Simulation summary

HgGe3Si4As2 [#164] / self-consistent phonons (a learned potential corrected by r²SCAN+rVV10, on DFT's structure as the potential relaxed it when warm) / dynamical stabilization temperature (SCPH, r2SCAN-corrected potential) 0.0 K / SCPH anharmonicity σ at room temperature excluding zero-point fluctuations (interatomic potential corrected to the r2SCAN level) 0.18 / lowest static phonon frequency among unit-cell-doubling modes at room temperature from SCPH using an r²SCAN-corrected interatomic potential 15 cm⁻¹ / static frequency of the lowest Γ-point optical phonon at room temperature from SCPH with an r2SCAN-corrected potential 9 cm⁻¹ / lowest optical phonon frequency at q = 0 in the static limit, if the mode is polar, at room temperature from SCPH with a machine-learned potential corrected to r2SCAN 9 cm⁻¹ / SCPH lowest static phonon frequency of the superlattice at room temperature with an interatomic potential corrected to the r2SCAN level 9 cm⁻¹